Simulation summary

Formula; Space group; System; Method; Remark; Result; experimental value
orthorhombic Ca₃MnN₃; No. 63; -; r2SCAN meta-GGA; -; "effective hole mass along the crystallographic c axis 0.98 m_e; m*h,a 1.2 m_e; m*h,b 15 m_e"; -
cubic Ca₃MgO₄; No. 221; -; TDDFT on the F centre (PBE0, in an embedded cluster); -; "mean F-band absorption energy E_abs from time-dependent DFT 3.89 eV; F-centre excitation energy (lowest band component, TD-DFT) 3.89 eV; F-centre absorption band splitting by time-dependent density functional theory 0.00 eV"; -
BaIrGa2; P63/mmc; -; HSE06 hybrid DFT; -; computed band gap Eg 0.00 eV; -
Zr2Rh4Ga3; C2/m; -; r2SCAN meta-GGA; elastically unstable; "elastic stiffness constant C11 255 GPa; elastic stiffness constant C12 167 GPa; elastic stiffness constant C13 134 GPa; elastic stiffness constant C22 195 GPa; elastic stiffness constant C23 135 GPa; elastic stiffness constant C33 255 GPa"; -
orthorhombic CaCuO₂; No. 63; T = 300 K; r2SCAN meta-GGA; -; "lattice thermal conductivity κL in the a direction 5.2 W m-1 K-1; LTC along the b-axis 6.5 W m-1 K-1; lattice thermal conductivity along the c axis 10 W m-1 K-1"; -
alpha-nickel molybdate; -; substitutional chromium impurity at the nickel site (site 2 of 2), 1-in-4 replacement; r2SCAN meta-GGA; doubtful; largest atomic spin magnetic moment 2.388 μ_B; -
Ca2Fe2O5; Pnma; -; rVV10; -; ΔHf -2.28 eV atom⁻¹; formation enthalpy -511.3 kcal/mol (298 K)
hexagonal zinc(II) oxide; No. 186; missing zinc atom, 2b site (1/3, 2/3, 0.83); HSE06 hybrid DFT; -; "(2+/0) transition level above the valence band 0.43 eV; (2+/0) transition level below the conduction band 2.01 eV; (0/−) acceptor level above the valence band 0.64 eV; (0/−) acceptor level below the conduction band 1.80 eV; (−/2−) double acceptor level above the valence band 1.32 eV; (−/2−) double acceptor level below the conduction band 1.12 eV"; -
monoclinic Cu₂CdGeSeS₃; No. 8; missing cadmium atom, optimal growth conditions for forming the defect; r2SCAN with HSE06 band edges; further charges may be stable; "formation energy E_f of the defect with charge 0 for a Fermi level at the top of the valence band 1.91 eV; formation energy E_f of the defect with charge -2 for a Fermi level at the top of the valence band 2.47 eV"; -
monoclinic K₃Gd(BH₄)₆; No. 14; -; r2SCAN meta-GGA; -; saturation magnetic polarisation Js 0.23 T; -
a-BSiOxNy (B:Si = 67:33, O:N = 50:50); -; -; r2SCAN+rVV10; a learned potential made the glass; "longitudinal speed of sound 7.19 km/s; shear wave speed 4.09 km/s"; -
Co2Sn3; P-4c2; +2% biaxial strain in the (001) plane; r2SCAN meta-GGA; -; "D(E) averaged from about 0.4 eV below to about 0.4 eV above EF 0.497 states/eV per atom; DOS spin polarization near EF -25.69 %; largest atomic spin magnetic moment 1.078 μ_B"; -